DFT-r2SCAN gives HfCuIn (space group P63/mmc) a cell volume V of 108.9 Å³, a number of formula units Z of 2 and a volume per atom of 18.14 Å³.
DFT-r2SCAN gives ScKS2O8 (space group C2/m) a cell volume V of 353.3 Å³ and a number of atoms in the cell of 24.
r²SCAN+D3(BJ) predicts that Nb2Sn3S10 (space group C2/m) has a cell volume V (30 atoms) of 673.4 Å³ and a volume per atom of 22.45 Å³.
r²SCAN+rVV10 predicts that Cd3TeS2 (space group Cc) has a cell volume V (Z = 4) of 669.1 Å³.
HSE06+D3(BJ) predicts that Sn4Ta4TeSe3 (space group I4mm) has a cell volume V (24 atoms) of 514.3 Å³.
DFT-PBEsol predicts that Al5S6 (space group C2/m) has a cell volume V of 375.7 Å³, a number of formula units Z of 2 and a volume per atom of 17.08 Å³.
r²SCAN+rVV10 gives Pb2TeI2 (space group R-3m) a cell volume V (hexagonal axes) of 586.0 Å³ and a number of atoms in the cell of 15.
GFN1-xTB (tight binding) gives Ga4SbAs3 (space group P3m1) a cell volume V of 202.3 Å³ and a number of formula units Z of 1.
DFT (LDA) gives BaMgCu2 (space group R-3m) a cell volume V (hexagonal axes, Z = 3) of 274.2 Å³ and a volume per atom of 22.85 Å³.
DFT-PBEsol predicts that TiRuO3 (space group P21/m) has a cell volume V of 115.1 Å³ and a number of atoms in the cell of 10.
DFT-r2SCAN predicts that CuZr (space group Cm) has a cell volume V of 277.9 Å³ and a number of atoms in the cell of 16.
DFT-PBEsol predicts that SrWF6 (space group C2/m) has a cell volume V (16 atoms) of 231.1 Å³.
r²SCAN+rVV10 predicts that Zr2InB (space group R-3m) has a cell volume V (hexagonal axes, 12 atoms) of 233.4 Å³.
vdW-DF2 predicts that Sc2Co (space group I4/mcm) has a cell volume V of 231.8 Å³ and a number of atoms in the cell of 12.
r²SCAN+rVV10 predicts that Ca3DyBi3 (space group Cc) has a cell volume V of 863.2 Å³ and a number of atoms in the cell of 28.
r²SCAN+D3(BJ) gives rock salt aluminum nitride a cell volume V (8 atoms) of 64.91 Å³.
HISS gives MgPt5Sn (space group P4/mmm) a cell volume V (Z = 1) of 117.0 Å³.
DFT-PBEsol gives La6In2Al (space group P-62m) a cell volume V (Z = 1) of 283.2 Å³.
MACE-MPA-0 (machine-learned potential) gives PbCuSe2 (space group P4/mmm) a cell volume V (Z = 1) of 94.99 Å³.
DFT-r2SCAN gives BaLi2GeS4 (space group I-42m) a cell volume V of 361.8 Å³, a number of formula units Z of 2 and a volume per atom of 22.61 Å³.
DFT-PBEsol gives CrFe3 (space group Pmmn) a cell volume V (8 atoms) of 81.20 Å³.
PET-MAD-S 1.6 (machine-learned potential) gives Cs2Te (space group P63/mmc) a cell volume V (Z = 2) of 284.5 Å³.
PET-MAD-S 1.6+D3(BJ) (machine-learned potential) predicts that GeSiCSn (space group Cc) has a cell volume V of 281.4 Å³ and a number of formula units Z of 4.
DFT-r2SCAN predicts that sodium chlorate (space group R3) has a cell volume V (hexagonal axes) of 214.5 Å³, a number of atoms in the cell of 15 and a volume per atom of 14.30 Å³.